Computed values

crystal, space group, case, theory, remark, result
Hf₂ZrO, No. 194, -, r²SCAN, -, volume 18 Å³ per atom
Ca₉CdO₁₀, No. 12, Cdᵢ center, r2SCAN with HSE06 band edges, further charges may be stable, zero phonon line (hole capture at charge +1) 4.19 eV
Ag(111) on WO₃(001), -, -, r2SCAN+rVV10, this method failed a lab check: a work of adhesion's change between two substrates, work of separation 0.660 J/m²; work of adhesion (at most twice the metal's surface energy) 0.661 J/m²; contact angle 118 degrees
alpha-Zn₂V₂O₇, -, "Li_Zn center, in the growth limit that most favours this defect", r2SCAN with HSE06 band edges, further charges may be stable, formation energy with Fermi level at valence band top (charge +1) 1.29 eV; formation energy with Fermi level at valence band top (charge -1) 2.71 eV
Pb3Cu3(PO4)4, C2/c, -, r2SCAN+U, -, mean Bader basin volume (Pb) 22.7 Å³; mean Bader basin volume (Cu) 9.9 Å³; mean Bader basin volume (P) 2.8 Å³; mean Bader basin volume (O) 14.8 Å³
amorphous Al3O3N, -, "interstitial O, mean over sites", HSE06, this method failed its lab check in oxides; a learned potential made the glass; the carrier often lies away from the defect, transition level above valence band (-1/-2) 1.87 eV; transition level below conduction band (-1/-2) 2.70 eV; transition level above valence band (+1/-2) 1.91 eV; transition level below conduction band (+1/-2) 2.66 eV
MnRuPdAl, No. 216, -, HSE06, not the ground state, lowest optical phonon at the zone centre (negative if imaginary) 189.9 cm⁻¹
LaRh2Bi2, P21/m, -, r²SCAN, elastically unstable, elastic constant (C46) -8.0 GPa
Mo₂O₅, No. 82, -, r2SCAN+U, -, elastic constant (C11) 239 GPa; elastic constant (C12) 108 GPa; elastic constant (C13) 82.6 GPa; elastic constant (C33) 275 GPa; elastic constant (C44) 36.7 GPa; elastic constant (C66) 66.9 GPa
MgLaScCd, No. 216, [100] axis strained uniaxially by -1%, SevenNet-0 (machine-learned potential), -, "energy relative to the unstrained cell 0.307 meV/atom; uniaxial stress, positive in tension -0.361 GPa"
Fe6Ni5Pd, Cmmm, -, r2SCAN with spin–orbit coupling, -, spin magnetisation 1.79 T
Sc₆Ru₇Al₁₆, No. 225, -, r²SCAN, -, shear modulus 76.4 GPa; Young's modulus 194 GPa; Poisson ratio 0.27; density 5.01 g/cm³; hydrostatic bulk modulus 140 GPa; universal anisotropy index 0.46
R3̄m SrNiF₆(101̄0) grown on P4₂/mnm SnO₂(110), -, -, r2SCAN+rVV10, -, work of separation 0.67 J/m²; shortest distance across 2.12 Å; interface dipole -0.42 eV
C₈H₁₈F₆O₆P₂S₂, No. 166, -, r2SCAN+rVV10, -, field gradient Vzz (S) 2.73 ×10²¹ V/m²; field gradient's asymmetry (S) 0.00; quadrupole coupling size (S) 4.58 MHz; highest NQR line (S) 2.29 MHz; field gradient Vzz (F) 27.3 ×10²¹ V/m²; field gradient's asymmetry (F) 0.00
amorphous TaPbTiGeOx (Ta:Pb:Ti:Ge = 56:29:8:7), -, -, r2SCAN+rVV10, a learned potential made the glass, density 7.40 g/cm³
BeZnGe₂As₄, No. 121, holes, HSE06 with spin–orbit coupling, -, Seebeck coefficient at 300 K (doping 1e+18 per cm³) 351 μV/K; Seebeck coefficient at 300 K (doping 1e+19 per cm³) 192 μV/K; Seebeck coefficient at 300 K (doping 1e+20 per cm³) 98 μV/K; Seebeck coefficient at 300 K (doping 1e+21 per cm³) 35 μV/K
"P42/nmc Nb4O5(201) on F-43m BeS(111)B, fit 2", -, -, r2SCAN+rVV10, -, shortest distance across 1.52 Å
Sr₃Pt₃Zn₂, No. 63, -, r²SCAN, -, field gradient Vzz (Zn) 2.59 ×10²¹ V/m²; field gradient's asymmetry (Zn) 0.68; quadrupole coupling size (Zn) 7.64 MHz; highest NQR line (Zn) 2.13 MHz
HIO3, P212121, at 300 K, r2SCAN+rVV10, -, cubic forces at classical thermal displacements percent of harmonic 16
InAl₃N₄, No. 156, pressure: 16 GPa, r²SCAN, -, lowest optical phonon at the zone centre (negative if imaginary) 90.73 cm⁻¹; mean lattice thermal conductivity at 300 K 117.0 W/(m K); lattice thermal conductivity across the c axis at 300 K 156.6 W/(m K); lattice thermal conductivity along the c axis at 300 K 37.61 W/(m K); mean lattice thermal conductivity at 300 K with a single isotope of each element 117.6 W/(m K)
AgIn(SO4)2, C2/m, holes, HSE06 with spin–orbit coupling, "The holes are so heavy that they may hop rather than move in bands, which the calculation assumes", highest power factor over relaxation time (300 K) 14 ×10¹⁰ W/(m K² s); highest power factor over relaxation time (600 K) 14 ×10¹⁰ W/(m K² s); highest power factor over relaxation time (900 K) 13 ×10¹⁰ W/(m K² s)
Pd₂NiPtSi₂, No. 11, "SL with (m, n) = (2, 2)", r²SCAN, -, volume 14 Å³ per atom
RhBiSb, P21/c, -, r²SCAN, -, computed band gap 0.0 eV
Sr2RhPd3In4, P-4m2, -, r²SCAN, "metallic, and in good metals electrons carry most of the heat", bulk over shear modulus 5.87; longitudinal sound speed 3.52 km/s; transverse sound speed 1.31 km/s; mean sound speed 1.49 km/s; Debye temperature 156 K; minimum lattice thermal conductivity 0.42 W/(m K)